## Rb4ClBr3 (Pm-3m), +2.4% uniaxial strain along [110], other dimensions held
DFT-HSE06 results
softest optical mode frequency at q = 0 (negative if unstable): 33.74 cm^-1

## intermetallic MgYAuGa (F-43m), +1% uniaxial strain along [110]
DFT-r2SCAN results
mass density: 7.722 g cm⁻³
⟨dNN⟩: 2.967 angstrom
shortest Y nearest-neighbour distance: 2.976 angstrom
longest Y bond length in the first coordination shell: 2.989 angstrom
mean strain normal to the load axis: -0.303 %

## largely disordered Al3Pt deposited on amorphous HfO2, interfacial oxygen 4.5 nm⁻²
DFT-r2SCAN results
remark: a learned potential made the glass
work function of the metal surface exposed by separating the interface: 4.442 eV

## ZrGa2Al (P4/mmm)
DFT-r2SCAN results
average QTAIM charge of Zr: 1.14 e
average QTAIM charge of Ga: -0.73 e
average QTAIM charge of Al: 0.31 e

## Rb2LaAtO6 (R-3m)
DFT-r2SCAN results
energy above the ground-state hull: 53 meV/atom
mass density: 5.39 g cm⁻³
formation energy with SOC: -1.554 eV/atom

## CaMgFe6O10 (Amm2)
HLE17 results
electronic density of states near the Fermi level (within about 0.4 eV): 0.328 states/eV per atom
spin polarisation near the Fermi level: -99.69 %
highest spin moment of any atom: 3.923 μB

## Hf4SbAs2P (P-6m2)
DFT-r2SCAN results
number of electrons in occupied 5d states per Hf atom: 3.1
number of electrons in occupied 5s states per Sb atom: 1.5
occupied Sb 5s band center relative to the Fermi level: -10.29 eV
number of electrons in occupied 5p states per Sb atom: 3.6
occupied Sb 5p band center relative to the Fermi level: -3.50 eV
number of electrons in occupied 4s states per As atom: 1.4

## La6Ru2Zn (C2/m)
DFT-r2SCAN results
unscreened Drude plasma energy: 2.92 eV
unscreened plasma energy (minimum over polarisation directions): 2.79 eV
lowest plasmon frequency: 11.21 eV
plasmonic quality factor −ε1/ε2 at 633 nm: 0.07
total solar absorptance of an opaque surface: 38 %
VLT (10 nm film): 20 %

## ThRh2B2C (I4/mmm)
r2SCAN with spin–orbit coupling results
remark: The undoped crystal's own electrons and holes change the coefficient by 10 μV/K or more up to 10²¹ per cm³ at 300 K, up to 10²¹ at 600 K and up to 10²¹ at 900 K, and the second set's often at heavier doping and lower temperature too. Those values, of which some even have their sign reversed, hang on the overlap, and on giving electrons and holes the same relaxation time. r2SCAN can close a real gap
intrinsic carrier density at 300 K: 3.1e+21 cm^-3
intrinsic carrier density at 600 K: 3.1e+21 cm^-3
intrinsic carrier density at 900 K: 3.1e+21 cm^-3

## SrAuAl4Ge2 (R-3m)
DFT-r2SCAN results
ΔHf: -0.49 eV/atom

## intermetallic Zr2IrAu (Amm2)
DFT-r2SCAN results
elastic constant C11: 259 GPa
elastic constant C12: 172 GPa
elastic constant C13: 136 GPa
elastic constant C22: 179 GPa
elastic constant C23: 108 GPa
elastic constant C33: 278 GPa

## yttrium zinc silicide (Y2Zn16Si) (R3m)
DFT-r2SCAN results
ρλ along the worst axis: 21.9 ×10⁻¹⁶ Ω m²

## intermetallic ScNi4Zn8 (I4/mmm)
DFT-r2SCAN results
ΔHf: -0.29 eV/atom

## iron ruthenium silicide (Fe5Ru4Si3) (Imm2), on the lattice of Fe5Co4Si3
DFT-r2SCAN results
electronic density of states near the Fermi level (within about 0.4 eV): 0.513 states/eV per atom
spin polarisation near the Fermi level: 31.84 %
highest spin moment of any atom: 2.913 μB

## Sr3Al3Ge2SbO14 (P321), antimony-site silicon
r2SCAN with HSE06 band edges results
remark: further charges may be stable
photoluminescence linewidth at 300 K for recombination of a conduction-band electron with the defect in charge state 0: 0.79 eV

## bismuth copper platinum sulfide (BiCuPtS3) (P212121), sulfur vacancy, site 4a at 0.24 0.13 0.91
DD-RSH-CAM results
E(+2/0) - E_VBM: 0.23 eV
E_CBM - E(+2/0): 1.11 eV

## zirconium nitride (Zr6N) (P-31m), face: (0 0 1)
r2SCAN+rVV10 results
γ_(001) for the most stable termination: 2.00 J/m2
WF of the (001) termination with the lowest surface energy: 4.32 eV

## potassium cobalt telluride (KCo2Te2) (Cmmm), (111) facet
DFT-r2SCAN results
surface formation energy: 0.28 J/m2

## YRh2 (Fd-3m)
DFT-r2SCAN results
reflectivity at 450 nm: 62 %
reflectivity at 550 nm: 62 %
reflectivity at 633 nm: 68 %
reflectivity at 650 nm: 69 %

## intermetallic Ba4Pt2Au (I-42d)
DFT-r2SCAN results
400–700 nm absorption cross section per volume of a sphere in water in the small-particle limit: 25 μm²/μm³
700–1350 nm absorption cross section per volume of a sphere in water in the small-particle limit: 7.5 μm²/μm³

## CaPt2GaGe (I4mm)
PET-OMat-S (machine-learned potential) results
ΔHf: -0.77 eV/atom

## intermetallic PdAg2Zn9 (P-1)
DFT-r2SCAN results
bulk modulus B0: 109 GPa

## KCaBO3 (C2/m)
DFT-r2SCAN results
ΔHf: -2.62 eV/atom

## Pb3O4 (Pbam), holes
r2SCAN with spin–orbit coupling results
maximum PF/τ at 300 K: 3.4 ×10¹⁰ W/(m K² s)
maximum PF/τ at 600 K: 12 ×10¹⁰ W/(m K² s)
maximum PF/τ at 900 K: 21 ×10¹⁰ W/(m K² s)